First-principles data

Task: estimate the r2SCAN meta-GGA result for MnInSn intermetallic [I4mm, no. 107] (remark: without LO-TO splitting).
Answer: top optical phonon 165 cm-1

Task: estimate the HISS result for MgAg2SiS4 [I-4] (remark: without LO-TO splitting).
Answer: top optical phonon 524 cm-1